{"formula": "Hf3PtS3Se5", "sg": "P3m1", "xc": "PBE+D3(BJ)", "volume of the conventional unit cell [Å³]": 269.9, "number of atoms in the cell": 12, "volume per atom [Å³]": 22.49}
{"formula": "Fe2CoNi", "sg": "P4/mmm", "xc": "GGA-PBE", "volume of the conventional unit cell [Å³]": 45.24, "number of atoms in the cell": 4}